At the the study of doping limits (r²SCAN, against HSE06's band edges) level, boron phosphide [P6₃mc] shows a p-type doping limit above the VBM of -1.00 eV, an n-type doping limit below the CBM of -0.66 eV and a max(n-type doping limit below CBM, p-type doping limit above VBM) of -0.66 eV.